Calculated properties

Within r2SCAN, Dy6Co2Ga [Immm] is found to have a formation energy from the elements of -0.26 eV/atom.

Within r²SCAN+U, V2SbO6 [P42nm] is found to have a formation energy from the elements of -2.22 eV/atom.

Within PBEsol, Ir4HgGa3 [P4/mmm] is found to have a formation energy from the elements of -0.14 eV/atom.

Within r2SCAN, La2Cu4AuGa3 [P-4m2] is found to have a formation energy from the elements of -0.45 eV/atom.

Within PBEsol, Li2ZnBrCl3 [Cm] is found to have a formation energy from the elements of -1.52 eV/atom.

Within PBEsol, ordered In0.75Ga0.25Bi [I-42m] is found to have a formation energy from the elements of 0.06 eV/atom.

Fe8Ti3O16 [Cmc2_1] was studied in r²SCAN+U, where its formation energy from the elements equals -2.12 eV/atom.

Rb2KSbS4 [I-42m] was studied in r²SCAN+rVV10, where its formation energy from the elements equals -1.07 eV/atom.

Within r2SCAN, BaInVF6 [P312] is found to have a formation energy from the elements of -3.18 eV/atom.

Within r2SCAN, VNiGa [P6_3/mmc] is found to have a formation energy from the elements of -0.35 eV/atom.

Hf4MoN4 [I4/m] was studied in r²SCAN+SOC, where its formation energy from the elements equals -1.57 eV/atom.

Within RPA@r²SCAN, ScHfN2 [R-3m] is found to have a formation energy from the elements of -1.98 eV/atom.

Within vdW-DF2, K2PdSe10 [Pbam] is found to have a formation energy from the elements of -0.40 eV/atom.

C10H7N3S2 [P2_1/m] was studied in r²SCAN+rVV10, where its formation energy from the elements equals 0.12 eV/atom.

ScPd3B [Pm-3m] was studied in HSE06, where its formation energy from the elements equals -0.69 eV/atom.

NiAg2Cu3Sn6 [P3m1] was studied in PBEsol, where its formation energy from the elements equals -0.09 eV/atom.

Within PET-MAD-S 1.6 (machine-learned potential), La2Rh2PdSi3 [Amm2] is found to have a formation energy from the elements of -1.12 eV/atom.

Within r²SCAN+rVV10, CsAgScCl5 [C2/c] is found to have a formation energy from the elements of -2.01 eV/atom.

RbTlCuBr6 [P1] was studied in r²SCAN+U+rVV10, where its formation energy from the elements equals -0.83 eV/atom.

Ba3SiTe5 [P4/ncc] was studied in r2SCAN, where its formation energy from the elements equals -1.42 eV/atom.

TiTaCu [P4/nmm] was studied in SevenNet-l3i5 (machine-learned potential), where its formation energy from the elements equals -0.08 eV/atom.

SrCa2BiN3 [C2/m] was studied in HSE06, where its formation energy from the elements equals -0.65 eV/atom.

Hf3Zr2TiSn2 [Fmmm] was studied in LDA, where its formation energy from the elements equals -0.34 eV/atom.

Within r2SCAN, Ba3Tm4O9 [R32] is found to have a formation energy from the elements of -3.56 eV/atom.